| formula | space group | system | functional | remark | result |
|---|---|---|---|---|---|
| cubic AuNiSb(110) surface | F-43m | slab thickness = 8.5 Å | PBEsol+DMFT | - | electronic heat capacity coefficient 5.301 mJ/(mol K²) |
| amorphous Co71B29 | - | - | DFT-r2SCAN | a learned potential made the glass | S_vib at room temperature 2.75 k_B per atom; zero-point energy (ZPE) 54.5 meV/atom |
| rhombohedral FOSm | - | - | DFT-r2SCAN | - | vib. entropy (50 K) 4.2 J/(mol K); vib. entropy (100 K) 17.4 J/(mol K); vib. entropy (200 K) 45.9 J/(mol K); vib. entropy (298 K) 69.3 J/(mol K); vib. entropy (600 K) 116.7 J/(mol K); vib. entropy (1000 K) 153.9 J/(mol K) |
| tetragonal GeHfTi | I4/mmm | - | PBEsol+DMFT | - | electronic heat capacity coefficient 8.343 mJ/(mol K²) |